Simulation summary

Compound	Symmetry	Theory	Remark	E_form [eV/atom]
ZrCu2Ga2	I4/mmm, tetragonal	r²SCAN	-	-0.4
Cs3HoEr2S6	C2/m	r²SCAN+rVV10	-	-2.2
Li2CdGe	Fm-3m, cubic	r²SCAN+rVV10	doubtful: it includes the strain energy of another functional's geometry	-0.3
ordered Ti2CS0.5Se0.5	P-6m2, hexagonal	r²SCAN+D3(BJ)-ATM	-	-1.4
Ra2ScO3F	I4mm, tetragonal	r²SCAN	-	-3.4
TaHfW4	C2/m, monoclinic	N12	doubtful: it includes the strain energy of another functional's geometry	0.0
Ag2SrGeCl6	R3, rhombohedral	r²SCAN+rVV10+SOC	-	-1.4
Rb2YScS4	P-3m1, trigonal	r²SCAN+D3(BJ)-ATM	-	-2.2
Ru3Sn4	R-3m, rhombohedral	HSE	-	-0.2
Y2SnN	R-3m, rhombohedral	r²SCAN	-	-1.3
Pt14ZnGe	R3m	r²SCAN	-	-0.1
Y3Li4Ge4	Immm, orthorhombic	vdW-DF-cx	doubtful: it includes the strain energy of another functional's geometry	-0.7
Y4Rh2Pt	R-3m	r²SCAN	-	-0.9
Ti3Pt2Al	P4/mmm, tetragonal	r²SCAN	-	-0.8
A-site-ordered perovskite CeCu3Fe4O12	-	r²SCAN+U	-	-1.6
NaInBiH	P63mc, hexagonal	HSE	-	-0.2